First-principles data

| crystal | symmetry | theory | result |
|---|---|---|---|
| Y3Zr2N4 | P-3m1, No. 164 | r²SCAN+rVV10 | ε2^inter(3 eV) 2.7; ε2^inter(5 eV) 4.1 |
| Y2Pd3AuSi4 | P-4m2 | r2SCAN | ε2^inter(0.5 eV) 31; ε2^inter(0.75 eV) 28; ε2^inter(1 eV) 24; ε2^inter(1.25 eV) 22; ε2^inter(1.5 eV) 17; ε2^inter(2 eV) 13 |
| Y4BiSbSe2 | P2/m, No. 10 | r²SCAN+rVV10 | ε2^inter(0.5 eV) 19; ε2^inter(0.75 eV) 8.6; ε2^inter(1 eV) 4.8; ε2^inter(1.25 eV) 4.9; ε2^inter(1.5 eV) 4.8; ε2^inter(2 eV) 6.2 |
| Ba2Pt2Cu | Immm | r2SCAN | ε2^inter(0.5 eV) 19; ε2^inter(0.75 eV) 21; ε2^inter(1 eV) 21; ε2^inter(1.25 eV) 18; ε2^inter(1.5 eV) 16; ε2^inter(2 eV) 11 |
| Ni3Pt2Ga8 | Cmmm, No. 65 | r2SCAN | ε2^inter(3 eV) 12; ε2^inter(5 eV) 7.4 |
| Ca3Ir | Cmcm | r²SCAN+rVV10 | ε2^inter(0.5 eV) 26; ε2^inter(0.75 eV) 25; ε2^inter(1 eV) 25; ε2^inter(1.25 eV) 25; ε2^inter(1.5 eV) 16; ε2^inter(2 eV) 14 |
| CePd6Bi | P4/mmm, No. 123 | r2SCAN | ε2^inter(0.5 eV) 55; ε2^inter(0.75 eV) 55; ε2^inter(1 eV) 41; ε2^inter(1.25 eV) 29; ε2^inter(1.5 eV) 22; ε2^inter(2 eV) 20 |
| Li4Sr2PbSn | Pmm2, No. 25 | r2SCAN | ε2^inter(0.5 eV) 0.44; ε2^inter(0.75 eV) 1.7; ε2^inter(1 eV) 2.4; ε2^inter(1.25 eV) 2.4; ε2^inter(1.5 eV) 7.2; ε2^inter(2 eV) 30 |
| BaAu2Sn | R-3m, No. 166 | r2SCAN | ε2^inter(0.5 eV) 37; ε2^inter(0.75 eV) 40; ε2^inter(1 eV) 33; ε2^inter(1.25 eV) 14; ε2^inter(1.5 eV) 9.2; ε2^inter(2 eV) 5.6 |
| SrIrCu | Imma, No. 74 | r2SCAN | ε2^inter(3 eV) 11; ε2^inter(5 eV) 6.3 |
| CaPtBi | Pnma, No. 62 | r2SCAN | ε2^inter(3 eV) 14; ε2^inter(5 eV) 6.4 |
| Tm6Ni2Sn | Immm | r2SCAN | ε2^inter(0.5 eV) 77; ε2^inter(0.75 eV) 47; ε2^inter(1 eV) 38; ε2^inter(1.25 eV) 28; ε2^inter(1.5 eV) 23; ε2^inter(2 eV) 18 |
| Zr2FeCu | P4/mmm, No. 123 | r2SCAN | ε2^inter(3 eV) 14; ε2^inter(5 eV) 9.5 |
| Ba2Pd4Sb3P | P-4m2, No. 115 | r2SCAN | ε2^inter(3 eV) 7.1; ε2^inter(5 eV) 7.4 |
| Hf5IrZn4 | P4/mmm, No. 123 | r2SCAN | ε2^inter(3 eV) 14; ε2^inter(5 eV) 9.7 |
| Sr4Au3Sn | Pmm2, No. 25 | r2SCAN | ε2^inter(0.5 eV) 32; ε2^inter(0.75 eV) 32; ε2^inter(1 eV) 26; ε2^inter(1.25 eV) 18; ε2^inter(1.5 eV) 14; ε2^inter(2 eV) 9.5 |